Computed values

SbTeTh in P4/nmm, tetragonal; GGA-PBE; cell volume (Z = 2) 181.0 Å³
AlCu₂Fe₂GaTi₂ in P4̄m2, tetragonal; r²SCAN; cell volume 105.1 Å³; number of atoms in the cell 8; volume per atom 13.14 Å³
Ga₂PdSi₂ in P3̄m1, trigonal; PET-OMAD-S (machine-learned potential); cell volume 85.97 Å³; number of formula units Z 1; volume per atom 17.19 Å³
FKNb₄O₅ in P4/mmm, tetragonal; GGA-PBEsol; cell volume (Z = 1) 142.8 Å³; volume per atom 12.99 Å³
CLi₄TeTl₂ in R3̄m, rhombohedral; GGA-PBE; cell volume (hexagonal axes, 24 atoms) 475.7 Å³
HgMgTe₃Zn in Imm2, orthorhombic; SevenNet-l3i5+D3(BJ) (machine-learned potential); cell volume 385.8 Å³; number of atoms in the cell 12
C44H26 in P-1; r²SCAN+rVV10; cell volume (70 atoms) 646.1 Å³
potassium hexafluoroprotactinate(V) in P3̄1c, trigonal; r²SCAN; cell volume (Z = 2) 320.0 Å³
Bi₂CdLi₂Mg in P4̄m2, tetragonal; r²SCAN; cell volume (6 atoms) 158.5 Å³
C16H24N6O22 in P-1; r²SCAN+rVV10; cell volume 583.4 Å³; number of formula units Z 1; volume per atom 8.580 Å³
O₆RbW₂ in Fd3̄m, cubic; DFT-LDA; cell volume 1073 Å³; number of atoms in the cell 72
BaGeNaO₆Ta in F4̄3m, cubic; HSE; cell volume 474.4 Å³; number of formula units Z 4
lanthanum copper oxysulfide in P4/nmm, tetragonal; PBE+U; cell volume (Z = 2) 140.8 Å³
Co₃Fe₄ in R3̄m, rhombohedral; EAM (force field); cell volume (hexagonal axes, 21 atoms) 239.8 Å³
In₂Ni₆SbSn in P6̄m2, hexagonal; PET-OMat-S (machine-learned potential); cell volume (10 atoms) 158.4 Å³; volume per atom 15.84 Å³
B₂Cu₃Y in P6/mmm, hexagonal; GGA-PBEsol; cell volume (6 atoms) 70.13 Å³